Calculated properties

## BaHgAsH (P4/nmm)
DFT (PBEsol) results
volume of the conventional unit cell (8 atoms): 172.9 Å³
volume per atom: 21.61 Å³

## La2Hg3Ga (P6/mmm)
DFT (r2SCAN) results
unit cell volume: 312.5 Å³
number of atoms in the cell: 12
volume per atom: 26.04 Å³

## LaCoO3 (R-3c)
MACE-MPA-0 (machine-learned potential) results
conventional cell volume (hexagonal axes): 359.0 Å³
number of atoms in the cell: 30

## Mn2Mo3O8 (P6_3mc)
optB88-vdW results
volume of the unit cell (Z = 2): 298.7 Å³
volume per atom: 11.49 Å³

## EuPtSn (Pnma)
DFT (r2SCAN) results
unit-cell volume: 280.1 Å³
number of atoms in the cell: 12

## Cs2PtSb2 (Cmcm)
r2SCAN+rVV10 results
unit cell volume: 767.2 Å³
number of formula units Z: 4

## Br4I3Cl (Imm2)
r2SCAN+D3(BJ) results
conventional cell volume: 561.8 Å³
number of formula units Z: 2

## CuZnGa (P-62m)
PET-OMat-S (machine-learned potential) results
cell volume: 130.2 Å³
number of formula units Z: 3

## Sc2Te2Se (Cc)
optB86b-vdW results
conventional cell volume: 557.5 Å³
number of formula units Z: 4
volume per atom: 27.87 Å³

## LiTiPdAl (F-43m)
DFT (r2SCAN) results
cell volume V: 229.8 Å³
number of formula units Z: 4

## Ga7P2As3Sb2 (Cm)
PET-MAD-S 1.6+D3(BJ) (machine-learned potential) results
cell volume V: 651.1 Å³
number of atoms in the cell: 28

## VMnB2 (Amm2)
DFT (PBEsol) results
unit cell volume (Z = 2): 67.44 Å³

## TbNi9Si4 (I4/mcm)
DFT (PBE) results
unit cell volume (Z = 4): 688.8 Å³

## KCdSb (P4/nmm)
DFT (PBEsol) results
volume of the unit cell (6 atoms): 186.8 Å³

## AgGa (R-3m)
PBEsol+SOC results
unit cell volume (hexagonal axes, 6 atoms): 99.33 Å³

## UTcS3 (Pnma)
DFT (r2SCAN) results
cell volume: 368.6 Å³
number of formula units Z: 4